V3MoCr2 (P4/mmm)
functional: r2SCAN meta-GGA
ΔE_hull: 44 meV/atom
cohesive energy: 4.45 eV/atom
density of states at the Fermi energy: 0.84 per eV per atom
γ_band: 11.94 mJ/(mol K²)
density ρ: 7.35 g/cm3

Pd5Au6Zn (Immm)
functional: r2SCAN meta-GGA
ΔE_hull: 29 meV/atom
cohesive energy: 3.72 eV/atom
density of states at the Fermi energy: 0.31 per eV per atom
γ_band: 8.6 mJ/(mol K²)
density ρ: 15.32 g/cm3
formation energy with SOC: -0.186 eV/atom

La6MgCu (I4/mmm)
functional: r2SCAN meta-GGA
ΔE_hull: 59 meV/atom
cohesive energy: 3.67 eV/atom
density of states at the Fermi energy: 1.01 per eV per atom
γ_band: 19.04 mJ/(mol K²)
density ρ: 5.77 g/cm3

Ir2TiGa (I4/mmm)
functional: r2SCAN meta-GGA
ΔE_hull: 0.0 meV/atom
cohesive energy: 6.32 eV/atom
density of states at the Fermi energy: 0.24 per eV per atom
γ_band: 2.20 mJ/(mol K²)
density ρ: 14.57 g/cm3
formation energy with SOC: -0.851 eV/atom

Fe2Ni9Zn (P4/mmm)
functional: r2SCAN meta-GGA
ΔE_hull: 0.0 meV/atom
cohesive energy: 4.52 eV/atom
density of states at the Fermi energy: 0.46 per eV per atom
γ_band: 13.1 mJ/(mol K²)
density ρ: 8.97 g/cm3

CeMoN3 (Pnma)
functional: r2SCAN meta-GGA
ΔE_hull: 0.0 meV/atom
cohesive energy: 5.90 eV/atom
density of states at the Fermi energy: 0.51 per eV per atom
γ_band: 5.95 mJ/(mol K²)
density ρ: 7.65 g/cm3

Sr2Pt3GaSi4 (P-4m2)
functional: r2SCAN meta-GGA
ΔE_hull: 12 meV/atom
cohesive energy: 5.06 eV/atom
density of states at the Fermi energy: 0.34 per eV per atom
γ_band: 8.1 mJ/(mol K²)
density ρ: 8.46 g/cm3
formation energy with SOC: -0.838 eV/atom

Sr8MgAu2 (C2/m)
functional: r2SCAN meta-GGA
ΔE_hull: 59 meV/atom
cohesive energy: 2.37 eV/atom
density of states at the Fermi energy: 0.86 per eV per atom
γ_band: 22.3 mJ/(mol K²)
density ρ: 4.09 g/cm3
formation energy with SOC: -0.288 eV/atom

Am4O3Br4 (Pmm2)
functional: r²SCAN+rVV10
ΔE_hull: 13 meV/atom
cohesive energy: 4.91 eV/atom
density of states at the Fermi energy: 0.63 per eV per atom
γ_band: 16.4 mJ/(mol K²)
density ρ: 9.06 g/cm3
formation energy with SOC: -2.663 eV/atom

Rb3Na2GaF9 (P-3m1)
functional: r2SCAN meta-GGA
ΔE_hull: 36 meV/atom
cohesive energy: 3.84 eV/atom
density of states at the Fermi energy: 0.26 per eV per atom
γ_band: 9.3 mJ/(mol K²)
density ρ: 3.94 g/cm3

CrRh3Ir6 (P21/m)
functional: r2SCAN meta-GGA
ΔE_hull: 32 meV/atom
cohesive energy: 6.34 eV/atom
density of states at the Fermi energy: 0.90 per eV per atom
γ_band: 21.3 mJ/(mol K²)
density ρ: 18.1 g/cm3
formation energy with SOC: -0.094 eV/atom

La3Cu2S6 (I4/mmm)
functional: r2SCAN meta-GGA
ΔE_hull: 86 meV/atom
cohesive energy: 5.13 eV/atom
density of states at the Fermi energy: 0.09 per eV per atom
γ_band: 2.4 mJ/(mol K²)
density ρ: 5.12 g/cm3